When MgOsF₆ [R3̄] is calculated with DFT-r2SCAN, the volume of the unit cell (hexagonal axes, 24 atoms) is 305.8 Å³.
We ran WC on fcc Ca and found that its conventional cell volume is 162.8 Å³ and its number of atoms in the cell is 4.
When ZrHfGe₂Sb₂ [P4mm] is calculated with DFT-r2SCAN, the unit cell volume is 125.7 Å³ and the number of formula units Z is 1.
When NaBa₂O [Cmme] is calculated with DFT-r2SCAN, the conventional cell volume (Z = 4) is 726.7 Å³.
When La₃Y₂ [R3̄m] is calculated with PET-OMAD-S (machine-learned potential), the volume of the conventional unit cell (hexagonal axes) is 490.6 Å³ and the number of atoms in the cell is 15.
When LaTl₂BiSe₄ [P2/m] is calculated with DFT-PBEsol, the unit cell volume (8 atoms) is 239.1 Å³.
When MgPd₅Zn₂ [I4/mmm] is calculated with DFT-r2SCAN, the cell volume is 233.4 Å³, the number of formula units Z is 2 and the volume per atom is 14.59 Å³.
When KBiTe₂ [R3̄m] is calculated with DFT-r2SCAN, the unit cell volume (hexagonal axes, Z = 3) is 446.9 Å³ and the volume per atom is 37.24 Å³.
We ran DFT-r2SCAN on tetragonal WB and found that its unit cell volume is 165.4 Å³ and its number of atoms in the cell is 16.
We ran DFT-r2SCAN on PtPd2Ge4 [R-3m] and found that its conventional cell volume (hexagonal axes) is 367.7 Å³ and its number of formula units Z is 3.
We ran DFT-PBE on Zr₃SiO₄ [Imm2] and found that its volume of the conventional unit cell (Z = 2) is 208.6 Å³.
When Cs₂CeI₆ [P3̄m1] is calculated with DFT-HSE06, the volume of the unit cell (Z = 1) is 444.0 Å³.
We ran DFT-r2SCAN on InBO₂ [P4₁] and found that its unit cell volume (Z = 8) is 487.0 Å³.
We ran DFT-r2SCAN on Er₇Ir₂Po₂ [Imm2] and found that its cell volume is 590.3 Å³ and its number of formula units Z is 2.
We ran PET-OMat (a learned potential that was trained on PBE), at its own relaxed structure and not DFT's on KBH₄ [P4₂/nmc] and found that its unit cell volume is 150.8 Å³ and its number of formula units Z is 2.
When NiSn [P6₃/mmc] is calculated with BEEF-vdW, the volume of the conventional unit cell is 71.64 Å³ and the number of formula units Z is 2.
When Au₂InSnBiSb [P4̄m2] is calculated with DFT-PBEsol, the cell volume is 153.2 Å³ and the number of formula units Z is 1.
We ran DFT-r2SCAN on Mg₃PdGa₃ [C2/m] and found that its conventional cell volume (Z = 4) is 502.3 Å³.
We ran EAM (force field) on Ti₅Ni₃ [Im3̄m] and found that its volume of the conventional unit cell is 242.4 Å³ and its number of formula units Z is 2.
We ran DFT-HSE06 on Yb3Ga5O12 [Ia-3d] and found that its unit cell volume (Z = 8) is 1816 Å³.
We ran DFT-r2SCAN on Nb₄C₅ [P4/mmm] and found that its conventional cell volume is 99.99 Å³ and its number of atoms in the cell is 9.
When TaNbO₂I₆ [Cm] is calculated with MACE-MPA-0+D3(BJ) (machine-learned potential), the cell volume V (20 atoms) is 621.3 Å³.
When W₂IrPt [P4/mmm] is calculated with DFT-r2SCAN, the cell volume V is 60.32 Å³ and the number of atoms in the cell is 4.
When PdNi5Sn2 [Pmm2] is calculated with MACE-MPA-0 (machine-learned potential), the volume of the unit cell (Z = 1) is 108.2 Å³.
We ran DFT-r2SCAN on IrPd7 [Fm-3m] and found that its unit cell volume (Z = 4) is 474.7 Å³.
We ran DFT-r2SCAN on NaCdAs [Pnma] and found that its volume of the unit cell (12 atoms) is 271.8 Å³.
When Ba₄SrO₅ [Cmcm] is calculated with DFT-HSE06, the conventional cell volume (40 atoms) is 815.6 Å³.
We ran PBE0 on Ge₇S₅SeTe [R3m] (remark: doubtful: it relaxed to a cell whose proportions differ from the given one's by over 8%) and found that its volume of the unit cell (hexagonal axes) is 945.8 Å³ and its number of atoms in the cell is 42.
We ran MACE-MPA-0 (machine-learned potential) on SrMg₃ZnO₅ [Cm] and found that its volume of the conventional unit cell (Z = 2) is 232.9 Å³ and its volume per atom is 11.64 Å³.
When SnAl₂C₂ [P3̄m1] is calculated with DFT-PBEsol, the volume of the conventional unit cell is 68.45 Å³ and the number of atoms in the cell is 5.
When ReNi₄ [I4/m] is calculated with MACE-MPA-0 (machine-learned potential), the volume of the conventional unit cell (Z = 2) is 116.8 Å³.
When Cs₂OsO₂F₄ [C2/m] is calculated with r2SCAN+D3(BJ)-ATM, the volume of the conventional unit cell (Z = 2) is 333.3 Å³.